DFT results

Q: What does DFT (r2SCAN) give for Sr2Pd3Sn in R-3m?
A: The formation energy is -0.72 eV per atom.

Q: What does r2SCAN+rVV10 give for NbMo2Te6 in C2/m?
A: The formation energy is -0.29 eV per atom.

Task: estimate the vdW-DF-cx result for HfPo2Te3 in Cmcm, No. 63.
Answer: formation energy -0.38 eV per atom

Task: estimate the DFT (r2SCAN) result for SrCa3Lu8O16 in Pm.
Answer: formation energy -3.64 eV per atom

Task: estimate the DFT (PBEsol) result for Ni2SbTe in P-6m2, No. 187.
Answer: formation energy -0.26 eV per atom

Q: What does DFT (LDA) give for BaLa2Se3 in P-3m1?
A: The formation energy is -2.06 eV per atom.

Task: estimate the optPBE-vdW result for Mg2HgSe2Te in Cm, No. 8.
Answer: formation energy -0.81 eV per atom

Task: estimate the r2SCAN+SOC result for Mo3Sb in Pm-3n, No. 223.
Answer: formation energy 0.11 eV per atom

Task: estimate the DFT (LDA) result for ZrSiSe4 in I41/amd.
Answer: formation energy -0.77 eV per atom

Q: What does revPBE give for wolframite InTaO4 in P2/c, No. 13?
A: The formation energy is -2.18 eV per atom.

Q: What does DFT (r2SCAN) give for AcOsSi2 in P21/m, No. 11?
A: The formation energy is -0.67 eV per atom.

Task: estimate the DFT (r2SCAN) result for HfTaC2 in R-3m, No. 166.
Answer: formation energy -0.91 eV per atom

Q: What does PBEsol+SOC give for TaIrCu2 in I4/mmm (remark: doubtful: it includes the strain energy of another functional's geometry)?
A: The formation energy is -0.16 eV per atom.

Task: estimate the DFT (r2SCAN) result for AuSb(PO4)2 in C2/m, No. 12.
Answer: formation energy -1.75 eV per atom

Q: What does DFT (r2SCAN) give for Ta2NbSb in P42/mmc, No. 131?
A: The formation energy is -0.23 eV per atom.

Q: What does DFT (r2SCAN) give for Sr2Ir3InSn4 in P-4m2, No. 115?
A: The formation energy is -0.45 eV per atom.

Task: estimate the r2SCAN+rVV10 result for AgTaSb2Te6 in Cm, No. 8.
Answer: formation energy -0.14 eV per atom

Task: estimate the DFT (PBEsol) result for CuAgCl2 in P-4m2.
Answer: formation energy -0.41 eV per atom

Q: What does BLYP+D3(BJ)-ATM give for Li2ZnSiTe4 in I-42m, No. 121?
A: The formation energy is -0.54 eV per atom.

Q: What does DFT (r2SCAN) give for V2MoIr in Fm-3m?
A: The formation energy is -0.40 eV per atom.

Task: estimate the DFT (r2SCAN) result for V12FeGe3 in Pmmm.
Answer: formation energy -0.30 eV per atom

Task: estimate the DFT (r2SCAN) result for Ba8Pt5 in Amm2.
Answer: formation energy -0.73 eV per atom

Task: estimate the hybrid DFT (HSE06) result for V6GaN in R-3, No. 148 (remark: doubtful: it includes the strain energy of another functional's geometry).
Answer: formation energy -0.47 eV per atom

Q: What does DFT (r2SCAN) give for BeGa2GeN4 in Pc?
A: The formation energy is -0.70 eV per atom.